DFT results

At the DFT-r2SCAN level, C2CeNi (Amm2, no. 38) (remark: in its own antiferromagnetic order) shows a total spin moment of 0.00 μB per formula unit.
According to DFT-r2SCAN, CaO2Y (R-3m, no. 166) has a net moment per formula unit of 0.00 μB.
At the DFT-r2SCAN level, weberite-type O7Sm3Ta (C222_1, no. 20) (remark: 4f moments left out) shows a total magnetic moment of 0.00 μB/formula unit.
At the SCAN level, Co2GaTa (Fm-3m, no. 225) shows a net moment of 2.0 μB/formula unit.
According to DFT-r2SCAN, Ba17Hf18N36 (P4mm) (remark: the magnetic order is undecided) has a net magnetic moment of 1.36 μB/formula unit.
According to DFT-r2SCAN, AuCu5 (Cmmm, no. 65) has a magnetic moment per formula unit of 0.00 μB.
At the r2SCAN+U level, O23Pb8Ti8 (Pm, no. 6) shows a total magnetic moment of 0.00 μB/formula unit.
At the r2SCAN+U level, MnO6SrW (P2_1/m, no. 11) (remark: the magnetic order is undecided) shows a net magnetic moment per formula unit of 3.00 μB.